Simulation summary

With PBEsol+DMFT, we obtain for cubic TaCo₂ in Fd-3m (in the PuCo₂ lattice) an electronic heat capacity coefficient of 22.791 mJ/(mol K²). With PBEsol+DMFT, we obtain for orthorhombic Ni₅Al₃ in Cmmm an electronic heat capacity coefficient of 12.376 mJ/(mol K²). Calculations on VAl2 in Cmmm with PBEsol+DMFT yield an electronic heat capacity coefficient of 7.869 mJ/(mol K²). With PBEsol+DMFT, we obtain for orthorhombic La₂Ni₂GeP in Amm2 an electronic heat capacity coefficient of 9.114 mJ/(mol K²). Calculations on orthorhombic Hf₂Ti₂N₃ in Imm2 with PBEsol+DMFT yield an electronic heat capacity coefficient of 6.881 mJ/(mol K²). With PBEsol+DMFT, we obtain for the (100) surface of YTiGe in I4/mmm (4.0 Å film) an electronic heat capacity coefficient of 22.077 mJ/(mol K²). With PBEsol+DMFT, we obtain for HfTiAu2 in C2/m (+3.6% uniaxial strain along [100], other dimensions held) an electronic heat capacity coefficient of 28.516 mJ/(mol K²). Calculations on orthorhombic Ni₆SnGeSe₈ in Imm2 with PBEsol+DMFT yield an electronic heat capacity coefficient of 58.26 mJ/(mol K²). Calculations on cubic TiZrAl₄ in F-43m with PBEsol+DMFT yield an electronic heat capacity coefficient of 3.024 mJ/(mol K²). Calculations on hexagonal CrTi₃C₂N₂ in P-6m2 (in the CrMo₃C₂N₂ lattice) with PBEsol+DMFT yield an electronic heat capacity coefficient of 23.424 mJ/(mol K²). With PBEsol+DMFT, we obtain for CoPtCu in P4mm an electronic heat capacity coefficient of 48.60 mJ/(mol K²). With PBEsol+DMFT, we obtain for LaCo2SiN in Cmcm an electronic heat capacity coefficient of 19.185 mJ/(mol K²). Calculations on tetragonal Ir₄Pt₂Al₃Co₃ in I4/mmm with PBEsol+DMFT yield an electronic heat capacity coefficient of 56.38 mJ/(mol K²). With PBEsol+DMFT, we obtain for trigonal TiWS₂Se₂ in P-3m1 an electronic heat capacity coefficient of 2.274 mJ/(mol K²). With PBEsol+DMFT, we obtain for TaNb2 in Fd-3m an electronic heat capacity coefficient of 5.985 mJ/(mol K²). With PBEsol+DMFT, we obtain for LaZrCo2Ge2 in P-3m1 an electronic heat capacity coefficient of 13.080 mJ/(mol K²).